First-principles data

- Ca₂IrGe₂ (P4/mbm, No. 127): r²SCAN mean Bader charge (Ca) 1.34 e, mean Bader charge (Ir) -1.21 e, mean Bader charge (Ge) -0.74 e
- SiC2 (P42/mmc), (100) surface: r²SCAN work function 5.30 eV
- CsC₂N₅ (C2/c, No. 15): r²SCAN hole mass (along c) 3.0 m_e, hole mass (along b) 24 m_e
- RuIrPdPt (P4mm, No. 99): r²SCAN theoretical band gap 0.00 eV
- La₅RhSi₂ (Pnma, No. 62): r²SCAN states at the Fermi level per eV per atom of its element (La 5d) 0.72, states at the Fermi level per eV per atom of its element (La 4f) 0.072, states at the Fermi level per eV per atom of its element (Rh 4d) 0.15, states at the Fermi level per eV per atom of its element (Si 3p) 0.17
- ScIn₃Al₄N₈ (C2, No. 5), neutral indium vacancy (site 1 of 2), 32-atom cell: PBEsol (remark: doubtful: the cell, or its vacuum, may be too small for this result) net spin moment of the cell 1 μB, largest spin moment on one atom 0.455 μB
- Sc₃RhO (Cmcm, No. 63): Boltzmann equation in r2SCAN share of the lattice thermal conductivity that is tunnelling between modes at 300 K by the Boltzmann equation in r2SCAN 5.36 %, mean width of the phonons, as a share of their frequency, at 300 K by the Boltzmann equation in r2SCAN 1.94 %
- SrPdSn2 (Cmcm): r²SCAN field gradient Vzz (Sr) 2.79 ×10²¹ V/m², field gradient's asymmetry (Sr) 0.38, quadrupole coupling size (Sr) 20.6 MHz, highest NQR line (Sr) 3.39 MHz, field gradient Vzz (Pd) -3.07 ×10²¹ V/m², field gradient's asymmetry (Pd) 0.29
- Kurrol's salt (NaPO₃) (P2₁/c, No. 14): r²SCAN electrons per atom (filled shells, P 3p) 1.2, band centre from the valence band top (filled shells, P 3p) -5.20 eV, electrons per atom (filled shells, O 2p) 5.0, band centre from the valence band top (filled shells, O 2p) -2.43 eV
- Hf₂WIn (P4/mmm, No. 123): PBEsol elastic Debye temperature 268.3 K
- NaRbSe (P4/nmm, No. 129): r²SCAN (remark: doubtful) hole mass (harmonic mean over directions) 1.505 m_e
- Y₂PdGa (P4/mmm, No. 123): r²SCAN plasma frequency 3.75 eV, rms Fermi velocity 4.57 ×10⁵ m/s, resistivity times mean free path 17.5 ×10⁻¹⁶ Ω m², lowest plasma frequency 3.02 eV, highest plasma frequency 4.07 eV, resistivity times mean free path along best axis 15.7 ×10⁻¹⁶ Ω m²
- PdPt3As (Cmcm): r²SCAN reflectance (450 nm) 52 %, reflectance (550 nm) 56 %, reflectance (633 nm) 58 %, reflectance (650 nm) 59 %
- MoO3-II (P21/m): r2SCAN+rVV10 elastic constant (C11) 165 GPa, elastic constant (C12) 54.2 GPa, elastic constant (C13) 24.2 GPa, elastic constant (C22) 283 GPa, elastic constant (C23) 39.4 GPa, elastic constant (C33) 43.6 GPa
- Ce2(CN2)NBr (Cmmm): r²SCAN energy above hull 0.0 meV/atom, cohesive energy 5.94 eV/atom, density 5.44 g/cm³
- NH₄CuPO₄·H₂O (Pmn2₁, No. 31): r2SCAN+rVV10 magnetisation 0.10 T